{"compound": "MgSn2Sb2(01-18) slab", "space_group": "R-3m", "method": "r2SCAN+rVV10", "surface formation energy [J/m2]": 0.5}
{"compound": "K3AgAl4O8", "space_group": "P21", "system": "(201) surface", "method": "r2SCAN+rVV10", "surface formation energy [J/m2]": 1.3}
{"compound": "Pt2NiZn", "space_group": "I4/mmm", "system": "(100) surface, 5.8 Å film", "method": "r2SCAN meta-GGA", "surface formation energy [J/m2]": 2.0}
{"compound": "Fe3IrO6", "space_group": "Ia-3", "system": "(111) surface", "method": "r2SCAN meta-GGA", "surface formation energy [J/m2]": 1.2}
{"compound": "Cu2BeSiTe4", "space_group": "I-42m", "system": "(211) surface", "method": "r2SCAN+rVV10", "surface formation energy [J/m2]": 0.6}
{"compound": "ordered Ca2NBr0.5I0.5(11-20) slab", "space_group": "R-3m", "system": "9.3 Å film", "method": "r2SCAN+rVV10+SOC", "remark": "doubtful: it includes the strain energy of another functional's geometry", "surface formation energy [J/m2]": 0.9}
{"compound": "ordered Sr1.5Ca0.5MnO4(001) slab", "space_group": "P4mm", "method": "r2SCAN+U", "surface formation energy [J/m2]": 0.7}
{"compound": "Ba2Hf3O8", "space_group": "C2/m", "system": "(110) surface, ending in O over O and Ba", "method": "r2SCAN meta-GGA", "surface formation energy [J/m2]": 0.9}
{"compound": "TaZn2Al(221) slab", "space_group": "P4/mmm", "method": "r2SCAN meta-GGA", "surface formation energy [J/m2]": 2.1}
{"compound": "Fe5Pt(041) slab", "space_group": "Cmmm", "method": "r2SCAN meta-GGA", "surface formation energy [J/m2]": 2.5}
{"compound": "Ni2FeGa", "space_group": "Fm-3m", "system": "(331) surface", "method": "r2SCAN meta-GGA", "surface formation energy [J/m2]": 1.9}
{"compound": "As4S3(010) slab", "space_group": "Pnma", "method": "r2SCAN+rVV10", "surface formation energy [J/m2]": 0.2}
{"compound": "ordered In0.5Al0.5As0.25Sb0.75(010) slab", "space_group": "P1", "system": "11.0 Å film", "method": "PET-OMAD-S+D3(BJ) (machine-learned potential)", "surface formation energy [J/m2]": 0.7}
{"compound": "YTaN2(10-10) slab", "space_group": "R-3m", "system": "4.6 Å film", "method": "DFT (PBEsol)", "surface formation energy [J/m2]": 2.5}
{"compound": "Ca3N2(001) slab", "space_group": "C2/m", "system": "15.1 Å film", "method": "PET-MAD-S 1.6 (machine-learned potential)", "surface formation energy [J/m2]": 1.7}
{"compound": "Mg8CuAg7Sb8(001) slab", "space_group": "C2", "method": "r2SCAN+rVV10", "surface formation energy [J/m2]": 0.7}
{"compound": "CoNi6Ga(100) slab", "space_group": "P4/mmm", "method": "r2SCAN meta-GGA", "surface formation energy [J/m2]": 2.2}
{"compound": "rhombohedral perovskite LaNiO3(0001) slab", "system": "terminated by half a layer of Ni over LaO3", "method": "r2SCAN meta-GGA", "surface formation energy [J/m2]": 1.5}
{"compound": "TaIrSi(001) slab", "space_group": "Pnma", "system": "terminated by Ir over Si", "method": "r2SCAN meta-GGA", "surface formation energy [J/m2]": 3.0}
{"compound": "Sr2Au4GaSi3", "space_group": "P-4m2", "system": "(112) surface, ending in AuSi over Sr2Au2GaSi", "method": "r2SCAN meta-GGA", "surface formation energy [J/m2]": 0.8}
{"compound": "RbSm(CO3)2(11-1) slab", "space_group": "C2/c", "system": "terminated by SmCO3 over O", "method": "r2SCAN meta-GGA", "surface formation energy [J/m2]": 0.7}
{"compound": "SmNb2N4(110) slab", "space_group": "Cmcm", "method": "r2SCAN meta-GGA", "surface formation energy [J/m2]": 1.4}
{"compound": "τ-Co23B6(111) slab", "system": "terminated by 3 Co over 3 Co and 3 B", "method": "r2SCAN meta-GGA", "surface formation energy [J/m2]": 2.4}
{"compound": "Ba2ZnS3", "space_group": "Pnma", "system": "(001) surface", "method": "r2SCAN meta-GGA", "surface formation energy [J/m2]": 0.5}
{"compound": "MgZn2O3(21-30) slab", "space_group": "P63mc", "method": "r2SCAN meta-GGA", "surface formation energy [J/m2]": 1.3}
{"compound": "CrTi2S6", "space_group": "C2/m", "system": "(40-1) surface, ending in S over Ti", "method": "r2SCAN+rVV10", "surface formation energy [J/m2]": 0.3}
{"compound": "Gd2WO6", "space_group": "P212121", "system": "(120) surface, ending in half a plane of O over half a plane of O and O", "method": "r2SCAN meta-GGA", "surface formation energy [J/m2]": 1.0}
{"compound": "Hf5Rh2In4(130) slab", "space_group": "Pbam", "method": "r2SCAN meta-GGA", "surface formation energy [J/m2]": 1.6}
{"compound": "ordered CdTe0.5Se0.5(110) slab", "space_group": "P-4m2", "method": "r2SCAN+rVV10", "surface formation energy [J/m2]": 0.5}
{"compound": "FeCo5Ga2", "space_group": "P4/mmm", "system": "(111) surface", "method": "r2SCAN meta-GGA", "surface formation energy [J/m2]": 2.3}
{"compound": "Ba5Al2Si2(001) slab", "space_group": "Immm", "method": "r2SCAN meta-GGA", "surface formation energy [J/m2]": 0.3}
{"compound": "Sc4CuAu3(211) slab", "space_group": "Im-3m", "method": "r2SCAN meta-GGA", "surface formation energy [J/m2]": 1.4}